PuAg2S3 (space group Immm) by DFT-r2SCAN => computed energy gap 0.00 eV
VCr2CoAs3 (space group P-3m1) by r2SCAN+rVV10 => computed energy gap 0.00 eV